Q: What does r²SCAN give for rhombohedral BaAuNiGa (R3m)?
A: The cell volume V (hexagonal axes, 12 atoms) is 285.0 Å³.

Task: estimate the MEAM (force field) result for fcc palladium.
Answer: unit cell volume 58.82 Å³, number of atoms in the cell 4 and volume per atom 14.71 Å³

Task: estimate the LDA result for orthorhombic Zn2Hg2SeTe3 (Pmm2).
Answer: volume of the conventional unit cell 228.6 Å³, number of formula units Z 1 and volume per atom 28.57 Å³

Task: estimate the HSE06 result for magnesite (MgCO3) (R-3c).
Answer: unit cell volume (hexagonal axes) 280.2 Å³, number of atoms in the cell 30 and volume per atom 9.340 Å³

Task: estimate the PBE+U result for Sr2NiTaO6 (Fm-3m).
Answer: unit cell volume 507.2 Å³ and number of atoms in the cell 40

Q: What does PBE give for hexagonal ordered InGa0.5Al0.5O3 (P-6m2)?
A: The volume of the unit cell is 115.8 Å³ and the number of atoms in the cell is 10.

Task: estimate the MACE-MPA-0 (machine-learned potential) result for SnNbGe2 (Pmm2) (remark: doubtful: it relaxed to a cell whose proportions differ from the given one's by over 8%).
Answer: cell volume 96.12 Å³, number of formula units Z 1 and volume per atom 24.03 Å³

Task: estimate the r²SCAN result for Hf3Ru2Co (P4/mmm).
Answer: unit cell volume (Z = 1) 98.15 Å³

Q: What does r²SCAN give for tetragonal Sr2AuZn3Ge4 (P-4m2)?
A: The conventional cell volume (10 atoms) is 204.9 Å³.

Q: What does PBEsol give for body-centered cubic elemental potassium (remark: doubtful)?
A: The unit-cell volume (2 atoms) is 141.4 Å³.

Q: What does PET-MAD-S 1.6 (machine-learned potential) give for NbRuSb half-Heusler?
A: The cell volume is 233.9 Å³ and the number of atoms in the cell is 12.

Q: What does PET-OMat-S (machine-learned potential) give for hexagonal Ti2ZrAl6 (P6/mmm)?
A: The unit-cell volume (Z = 1) is 152.0 Å³ and the volume per atom is 16.89 Å³.

Q: What does HSE06 give for monoclinic Co4AgRuAl4 (P2/m) (remark: doubtful)?
A: The volume of the unit cell is 138.1 Å³ and the number of atoms in the cell is 10.

Task: estimate the r²SCAN result for high-temperature cubic Ni3Sn.
Answer: volume of the conventional unit cell 201.6 Å³ and number of formula units Z 4

Q: What does r²SCAN give for tetragonal Fe4Ir (I4/mmm)?
A: The unit-cell volume is 125.0 Å³ and the number of formula units Z is 2.

Task: estimate the PBE result for double perovskite strontium magnesium tungstate (I4/m).
Answer: unit-cell volume (Z = 2) 256.7 Å³

Q: What does LDA give for orthorhombic InNa3Se2 (Pmmm)?
A: The cell volume (6 atoms) is 175.1 Å³.

Task: estimate the SevenNet-0 (machine-learned potential) result for tetragonal BiTeO (I4/mmm) (remark: doubtful: it relaxed to a cell whose proportions differ from the given one's by over 8%).
Answer: cell volume V (12 atoms) 296.1 Å³ and volume per atom 24.68 Å³

Task: estimate the PBEsol result for hexagonal Re3N (P-6m2).
Answer: unit-cell volume 48.36 Å³ and number of formula units Z 1

Task: estimate the PBEsol result for orthorhombic RuAsN (Pmn21).
Answer: cell volume 73.82 Å³, number of formula units Z 2 and volume per atom 12.30 Å³

Task: estimate the HISS result for orthorhombic TaW3Mo2 (Cmm2).
Answer: volume of the conventional unit cell 190.8 Å³, number of formula units Z 2 and volume per atom 15.90 Å³

Q: What does SevenNet-0 (machine-learned potential) give for trigonal TiSi2C3 (P3m1)?
A: The unit cell volume is 135.5 Å³, the number of atoms in the cell is 12 and the volume per atom is 11.29 Å³.

Task: estimate the optPBE-vdW result for ScSCl (P-6m2).
Answer: cell volume 80.93 Å³ and number of atoms in the cell 3

Task: estimate the r²SCAN result for triclinic NiCoMn2Se4 (P1).
Answer: unit-cell volume (Z = 1) 180.4 Å³ and volume per atom 22.55 Å³